First-principles data

1. RaCa4Te5 (#12): r2SCAN+rVV10 electron effective mass 0.38 electron masses
2. weberite-type Y3TaO7 (#20): DFT-r2SCAN largest Pockels coefficient 0.72 pm/V, largest n3r 6.09 pm/V, largest n3r over the permittivity along the field 0.26 pm/V
3. Zr6FeSb2 (P-62m): DFT-r2SCAN log moment slope with log volume 2.32, hydrostatic bulk modulus 111 GPa
4. chalcopyrite AgInSe2 (I-42d): r2SCAN+rVV10 formation energy -0.50 eV per atom; vs lab value: formation enthalpy = -241.8 kJ/mol
5. Sc5Si2Sb (I4/mcm): DFT-r2SCAN elastic constant (C11) 167 GPa, elastic constant (C12) 30.9 GPa, elastic constant (C13) 64.8 GPa, elastic constant (C33) 118 GPa, elastic constant (C44) 61.0 GPa, elastic constant (C66) 46.8 GPa
6. Er5Ni3Al3Ge4 (Pmmn), (151) surface, no spin: DFT-r2SCAN surface energy 1.49 J/m²
7. ScTiFe2Re2 (Imm2): PBEsol+SOC theoretical band gap 0.00 eV
8. La2ScPt7P3 (#119): DFT-r2SCAN formation energy -1.26 eV per atom
9. Fe3CoNi2Ge3 (#38): DFT-r2SCAN density 8.304 g/cm³, mean distance to the nearest neighbour 2.372 Å, lattice constant a 3.516 Å, lattice constant b 10.57 Å, lattice constant c 6.043 Å, mean distance from Co to its 4 nearest neighbours 2.313 Å
10. Cd3Zn3S2Se4 (#156), -0.8% uniaxial strain along [1-100]: DFT-PBEsol energy relative to the unstrained cell 0.271 meV/atom, uniaxial stress, positive in tension -0.449 GPa
11. CuMg2O3 (#12): DFT-r2SCAN (remark: without LO-TO splitting) highest zone-center phonon 553 cm⁻¹
12. RaAgBr3 (#12): r2SCAN+rVV10 shifted to the HSE06 gap refractive index at long wavelengths 1.88, electronic permittivity 3.53, refractive index at 589 nm 1.92, birefringence at long wavelengths 0.041, birefringence at 589 nm 0.047, Abbe number 28